triclinic KCrBr3 [P-1, triclinic] was studied in r2SCAN+rVV10, where its total spin moment per formula unit equals 0.00 μB.